crystal & symmetry & functional & remark & result \\
\hline
francium scandium selenide (FrScSe2) & R-3m, #166 & HISS & - & unit cell volume (hexagonal axes) 357.0 Å³; number of atoms in the cell 12; volume per atom 29.75 Å³ \\
indium gallium nitride (In4GaN5) & C2/m, #12 & r2SCAN meta-GGA & - & unit cell volume 240.0 Å³; number of formula units Z 2 \\
intermetallic FeMo & P4/nmm, #129 & DFT (PBEsol) & not the ground state & unit cell volume (Z = 2) 52.74 Å³ \\
beryllium cadmium tin arsenide (BeCdSn2As4) & I-4, #82 & r2SCAN meta-GGA & - & volume of the conventional unit cell 402.1 Å³; number of atoms in the cell 16 \\
rubidium lithium barium fluoride (Rb2Li2BaF7) & I4/mmm, #139 & r2SCAN meta-GGA & - & unit-cell volume (24 atoms) 352.1 Å³; volume per atom 14.67 Å³ \\
intermetallic Sc2MnPt & Fm-3m, #225 & r2SCAN meta-GGA & - & conventional cell volume (16 atoms) 292.8 Å³; volume per atom 18.30 Å³ \\
α-SnS & - & r2SCAN meta-GGA & - & volume of the conventional unit cell (8 atoms) 204.0 Å³ \\
MgCu2SiS2TeSe & Cm, #8 & HSE12 & - & unit cell volume 346.2 Å³; number of atoms in the cell 16; volume per atom 21.64 Å³ \\
bismuth indium sulfide (BiInS3) & P2_1/m, #11 & r2SCAN+rVV10 & - & unit cell volume 268.9 Å³; number of formula units Z 2 \\
zirconium chromium germanide (ZrCrGe) & I4/mmm, #139 & HISS & - & unit cell volume 191.8 Å³; number of atoms in the cell 12 \\
intermetallic W4Ni & I4/m, #87 & MACE-MPA-0 (machine-learned potential) & - & unit cell volume 151.6 Å³; number of atoms in the cell 10; volume per atom 15.16 Å³ \\
cesium strontium chloride (CsSr2Cl5) & I-4m2, #119 & r2SCAN+rVV10 & - & unit cell volume 582.7 Å³; number of formula units Z 2 \\
intermetallic BaMgHgBi2 & P3m1, #156 & r2SCAN+rVV10 & - & unit cell volume 169.4 Å³; number of formula units Z 1; volume per atom 33.88 Å³ \\
indium phosphide (InP) & - & r2SCAN meta-GGA & - & unit cell volume (8 atoms) 205.9 Å³ \\
La5As4Bi & I4/mmm & SCAN+rVV10 & - & unit cell volume (20 atoms) 614.3 Å³; volume per atom 30.71 Å³ \\
hafnium zirconium hydride (HfZrH4) & Fd-3m, #227 & PET-MAD-S 1.6 (machine-learned potential) & - & conventional cell volume 863.4 Å³; number of formula units Z 16; volume per atom 8.994 Å³ \\